{"compound": "PbCdCa", "space_group": "P6̄2m", "system": "free holes", "method": "HSE06+SOC", "Seebeck coefficient α for a doping density of 1e+18/cm³ at 900 K [μV K⁻¹]": -58, "Seebeck coefficient α for a doping density of 1e+19/cm³ at 900 K [μV K⁻¹]": -58, "Seebeck coefficient α for a doping density of 1e+20/cm³ at 900 K [μV K⁻¹]": -59, "Seebeck coefficient α for a doping density of 1e+21/cm³ at 900 K [μV K⁻¹]": -14}
{"compound": "CsPaV2O8", "space_group": "P-3m1", "method": "r2SCAN", "electron DOS effective mass [m₀]": 4.3, "CB effective density of states at 300 K [cm⁻³]": 2.2e+20, "energy separation between the two lowest conduction bands [eV]": 0.00, "effective hole mass [m₀]": 3.2, "hole DOS effective mass [m₀]": 9.6, "effective density of states for holes at T = 300 K [cm⁻³]": 7.5e+20}
{"compound": "Ir2Rh4Al3Ga3", "space_group": "Pmmm", "system": "+2.4% uniaxial strain along [100], other dimensions held", "method": "PBEsol", "strain energy per atom [meV atom⁻¹]": 6.650, "uniaxial stress σ (positive in tension) [GPa]": 6.117}
{"compound": "ZrHf₂N₂", "space_group": "R3̄m", "method": "r2SCAN", "mass density [g/cm^3]": 11.26, "ΔE vs. competing phases [meV atom⁻¹]": 2, "crystal binding energy relative to isolated atoms [eV per atom]": 7.25, "N(E_F) [per eV per atom]": 0.27}
{"compound": "PtCaTeO₆", "space_group": "P312", "method": "r2SCAN", "average LO phonon energy [meV]": 58}
{"compound": "MnCeNaS₃", "space_group": "Pnma", "method": "r2SCAN", "Mn–S nearest-neighbor distance [Å]": 2.34, "Ce–S nearest-neighbor distance [Å]": 2.86, "Na–S nearest-neighbor distance [Å]": 2.89}
{"compound": "MgBa₂Ge₂O₇", "space_group": "P4̄2₁m", "method": "r2SCAN", "ε_∞": 2.99, "ε_ion": 5.49, "refractive index": 1.73, "birefringence": 0.039, "sub-bandgap reflectance": 0.071, "electronic polarizability volume [Å³ per formula unit]": 18.6}
{"compound": "alpha-cupric arsenate", "space_group": "P2₁/c", "method": "PBE0", "magnetic moment per atom [μB per atom]": 0.00}
{"compound": "β-Ga1.5Al0.5O3/β-AlGa0.75In0.25O3 interface, strained to β-AlGa0.75In0.25O3 (2̄01)", "method": "a dielectric-dependent hybrid+SOC", "remark": "this method failed a lab check: barrier for holes", "valence band discontinuity ΔE_v (positive if higher in β-Ga1.5Al0.5O3) [eV]": 0.008}
{"compound": "ordered Sc₀.₂Al₀.₈N", "space_group": "Immm", "method": "PBEsol", "volume [Å³ per atom]": 8.9}
{"compound": "SnGaV", "space_group": "Pnma", "method": "r2SCAN", "density of states at the Fermi energy [per eV per atom]": 0.38}
{"compound": "ordered Mg₀.₅Zn₀.₅S", "space_group": "P3m1", "method": "r2SCAN", "P_sp [μC/cm2]": 59.8, "upper bound on the polarization switching barrier [meV atom⁻¹]": 117, "potential-well depth of the polar phase (upper limit) [meV atom⁻¹]": 117, "ideal polarisation reversal field (upper limit) [MV/cm]": 31.4, "total-energy difference E(nonpolar reference) − E(polar) [meV atom⁻¹]": 117}
{"compound": "Zn₆MgSe₅Te₂", "space_group": "R3m", "system": "Sb_Zn defect (site 2 of 6), 1/18 substitution", "method": "r2SCAN", "net spin magnetic moment per cell [Bohr magnetons]": 1, "highest spin moment of any atom [Bohr magnetons]": 0.356}
{"compound": "CsScH₂P₂O₈", "space_group": "P2₁/c", "method": "r2SCAN", "single-crystal elastic constant C44 [GPa]": 33.1, "single-crystal elastic constant C55 [GPa]": 25.2, "single-crystal elastic constant C66 [GPa]": 39.0, "single-crystal elastic constant C15 [GPa]": -4.4, "single-crystal elastic constant C25 [GPa]": -7.5, "single-crystal elastic constant C35 [GPa]": 3.4}
{"compound": "HfHgLaAs₃", "space_group": "P2₁/m", "method": "HSE06", "E_f [eV per atom]": -0.93}
{"compound": "C₁₅H₁₃ClO₄", "space_group": "P1̄", "method": "r²SCAN+rVV10", "hull distance [meV atom⁻¹]": 211, "crystal binding energy relative to isolated atoms [eV per atom]": 5.08, "mass density [g/cm^3]": 1.56}